Computed values

Calculations on K4Al3Si3O12 (space group P-43n) (at 300 K) with r²SCAN (remark: metallic, and in good metals electrons carry most of the heat; the lattice part leaves out scattering by electrons, so may be too high) yield a lattice thermal conductivity of 2.1 W/(m K), an isotopically pure lattice thermal conductivity of 2.1 W/(m K), a lattice thermal conductivity in 100 nm grains of 1.8 W/(m K), a lattice thermal diffusivity of 1.3 mm²/s, an isochoric heat capacity of 1.59 MJ/(m³ K) and a heat capacity weighted anharmonic linewidth percent of frequency of 3.1.

With r²SCAN, we obtain for NaY3SiS7 (space group P63) (300 K) a lattice thermal conductivity (a) of 1.8 W/(m K), a lattice thermal conductivity (b) of 1.8 W/(m K) and a lattice thermal conductivity (c) of 2.4 W/(m K).

Calculations on LiYF4 (space group I41/a) (600 K) with r²SCAN yield a lattice thermal conductivity of 2.9 W/(m K), an isotopically pure lattice thermal conductivity of 2.9 W/(m K), a lattice thermal conductivity in 100 nm grains of 2.5 W/(m K), a lattice thermal diffusivity of 0.89 mm²/s, an isochoric heat capacity of 3.32 MJ/(m³ K) and a heat capacity weighted anharmonic linewidth percent of frequency of 5.2.

With r²SCAN, we obtain for ZrTi2O6 (space group Cm) (300 K) a lattice thermal conductivity of 2.4 W/(m K), an isotopically pure lattice thermal conductivity of 2.4 W/(m K), a lattice thermal conductivity in 100 nm grains of 2.2 W/(m K), a lattice thermal diffusivity of 0.91 mm²/s, an isochoric heat capacity of 2.66 MJ/(m³ K) and a heat capacity weighted anharmonic linewidth percent of frequency of 6.9.